According to HSE06 + spin-orbit coupling, the barium strontium arsenide BaSr2As4 in Fdd2, no. 43 has an intrinsic carrier concentration at 600 K of 3.2e+15 cm⁻³ and an intrinsic carrier concentration at 900 K of 2.3e+17 cm⁻³.

At the r²SCAN + spin-orbit coupling level, intermetallic YMgIn in P-62m, no. 189 (remark: The undoped crystal's own electrons and holes change the coefficient by 10 μV/K or more up to 10²⁰ per cm³ at 300 K, up to 10²¹ at 600 K and up to 10²¹ at 900 K, and the second set's often at heavier doping and lower temperature too. Those values, of which some even have their sign reversed, hang on the overlap, and on giving electrons and holes the same relaxation time. r2SCAN can close a real gap. HSE06 gives these bands no gap) shows an intrinsic carrier concentration at 300 K of 3e+20 cm⁻³, an intrinsic carrier concentration at 600 K of 3.5e+20 cm⁻³ and an intrinsic carrier concentration at 900 K of 4.4e+20 cm⁻³.

At the r²SCAN + spin-orbit coupling level, the yttrium copper zinc arsenide YCuZnAs2 in P3m1, no. 156 (remark: The undoped crystal's own electrons and holes change the coefficient by 10 μV/K or more up to 10¹⁸ per cm³ at 300 K, up to 10¹⁹ at 600 K and up to 10²⁰ at 900 K, and the second set's often at heavier doping and lower temperature too. Those values hang on the gap, and on giving electrons and holes the same relaxation time. r2SCAN usually makes a gap too narrow. HSE06 gives these bands a gap of 0.37 eV) shows an intrinsic carrier concentration at 300 K of 6.6e+17 cm⁻³, an intrinsic carrier concentration at 600 K of 8.4e+18 cm⁻³ and an intrinsic carrier concentration at 900 K of 3e+19 cm⁻³.

At the HSE06 + spin-orbit coupling level, the beryllium cadmium tin arsenide BeCdSn2As4 in I-42m, no. 121 shows an intrinsic carrier concentration at 300 K of 3.8e+13 cm⁻³, an intrinsic carrier concentration at 600 K of 5e+16 cm⁻³ and an intrinsic carrier concentration at 900 K of 7.7e+17 cm⁻³.

At the r²SCAN + spin-orbit coupling level, the strontium palladium zirconium oxide Sr2PdZrO6 in P21/c, no. 14 (remark: The undoped crystal's own electrons and holes change the coefficient by 10 μV/K or more up to 10¹⁸ per cm³ at 900 K, and the second set's often at heavier doping and lower temperature too. Those values hang on the gap, and on giving electrons and holes the same relaxation time. r2SCAN usually makes a gap too narrow. HSE06 gives these bands a gap of 2.92 eV) shows an intrinsic carrier concentration at 900 K of 4.1e+16 cm⁻³.

At the r²SCAN + spin-orbit coupling level, the sodium zinc germanide Na2ZnGe in Cmcm, no. 63 (remark: The undoped crystal's own electrons and holes change the coefficient by 10 μV/K or more up to 10²⁰ per cm³ at 300 K, up to 10²⁰ at 600 K and up to 10²⁰ at 900 K, and the second set's often at heavier doping and lower temperature too. Those values, of which some even have their sign reversed, hang on the overlap, and on giving electrons and holes the same relaxation time. r2SCAN can close a real gap. HSE06 gives these bands no gap) shows an intrinsic carrier concentration at 300 K of 8.3e+19 cm⁻³, an intrinsic carrier concentration at 600 K of 1.2e+20 cm⁻³ and an intrinsic carrier concentration at 900 K of 1.7e+20 cm⁻³.

At the r²SCAN + spin-orbit coupling level, the barium lanthanum titanium nitride BaLa2TiN4 in Cmcm, no. 63 (remark: The undoped crystal's own electrons and holes change the coefficient by 10 μV/K or more up to 10¹⁸ per cm³ at 900 K, and the second set's often at heavier doping and lower temperature too. Those values hang on the gap, and on giving electrons and holes the same relaxation time. r2SCAN usually makes a gap too narrow. HSE06 gives these bands a gap of 1.95 eV) shows an intrinsic carrier concentration at 900 K of 9.1e+16 cm⁻³.

At the HSE06 + spin-orbit coupling level, wurtzite-stannite copper zinc germanium sulfide in Pmn21, no. 31 shows an intrinsic carrier concentration at 900 K of 6.8e+14 cm⁻³.

At the r²SCAN + spin-orbit coupling level, tetraindium tritelluride in Pnnm, no. 58 (remark: The undoped crystal's own electrons and holes change the coefficient by 10 μV/K or more up to 10¹⁸ per cm³ at 600 K and up to 10¹⁹ at 900 K, and the second set's often at heavier doping and lower temperature too. Those values, of which some even have their sign reversed, hang on the gap, and on giving electrons and holes the same relaxation time. r2SCAN usually makes a gap too narrow. HSE06 gives these bands a gap of 0.44 eV) shows an intrinsic carrier concentration at 300 K of 9.5e+15 cm⁻³, an intrinsic carrier concentration at 600 K of 6.6e+17 cm⁻³ and an intrinsic carrier concentration at 900 K of 5e+18 cm⁻³.

At the r²SCAN + spin-orbit coupling level, Ag2GaBSe4 in I-4, no. 82 shows an intrinsic carrier concentration at 900 K of 1.6e+16 cm⁻³.

According to r²SCAN + spin-orbit coupling, La4O4Se3 in Amm2, no. 38 has an intrinsic carrier concentration at 900 K of 2.9e+15 cm⁻³.

At the r²SCAN + spin-orbit coupling level, BOS in P1, no. 1 (remark: The undoped crystal's own electrons and holes change the coefficient by 10 μV/K or more up to 10¹⁸ per cm³ at 900 K, and the second set's often at heavier doping and lower temperature too. Those values hang on the gap, and on giving electrons and holes the same relaxation time. r2SCAN usually makes a gap too narrow. HSE06 gives these bands a gap of 2.17 eV) shows an intrinsic carrier concentration at 900 K of 4.9e+16 cm⁻³.

According to r²SCAN + spin-orbit coupling, lanthanum diselenide in P4/nmm, no. 129 (remark: The undoped crystal's own electrons and holes change the coefficient by 10 μV/K or more up to 10²⁰ per cm³ at 300 K, up to 10²¹ at 600 K and up to 10²¹ at 900 K, and the second set's often at heavier doping and lower temperature too. Those values hang on the overlap, and on giving electrons and holes the same relaxation time. r2SCAN can close a real gap) has an intrinsic carrier concentration at 300 K of 3.3e+21 cm⁻³, an intrinsic carrier concentration at 600 K of 3.3e+21 cm⁻³ and an intrinsic carrier concentration at 900 K of 3.4e+21 cm⁻³.

According to HSE06 + spin-orbit coupling, orthorhombic zinc monoarsenide has an intrinsic carrier concentration at 600 K of 6.9e+15 cm⁻³ and an intrinsic carrier concentration at 900 K of 2.5e+17 cm⁻³.

At the r²SCAN + spin-orbit coupling level, half-Heusler ZrRhSb (remark: The undoped crystal's own electrons and holes change the coefficient by 10 μV/K or more up to 10¹⁸ per cm³ at 900 K, and the second set's often at heavier doping and lower temperature too. Those values hang on the gap, and on giving electrons and holes the same relaxation time. HSE06 gives these bands a gap of 1.49 eV) shows an intrinsic carrier concentration at 600 K of 1.3e+15 cm⁻³ and an intrinsic carrier concentration at 900 K of 1.4e+17 cm⁻³.

At the HSE06 + spin-orbit coupling level, Sr2Zn2O2TeS in P3m1 shows an intrinsic carrier concentration at 900 K of 9.2e+15 cm⁻³.